Calculated properties

tetragonal CaLaSe2 (space group P4/mmm), -0.75% (001) biaxial strain; DFT-r2SCAN; lattice constant a 4.233 Å; lattice constant c 6.055 Å; density 5.157 g/cm³; mean distance to the nearest neighbour 2.993 Å; shortest distance from Ca to its first shell of neighbours 2.993 Å; longest distance from Ca to its first shell of neighbours 3.027 Å
tetragonal Ti2Ir2Co2ZnGa (space group P-4m2); DFT-r2SCAN; lattice constant a 4.236 Å; lattice constant c 5.968 Å
NiAs-type MgTe (space group P63/mmc); DFT-r2SCAN; lattice constant a 4.205 Å; lattice constant c 6.856 Å; density 4.804 g/cm³; mean distance to the nearest neighbour 2.972 Å; vs measured: MgTe (wurtzite, P63mc): density = 3.85 g/cm³
AlB2-type TiB2 (space group P6/mmm); r2SCAN+D4; lattice constant a 3.017 Å; lattice constant c 3.203 Å; vs measured: a = 3.03, c = 3.21 Å (AlB2 type)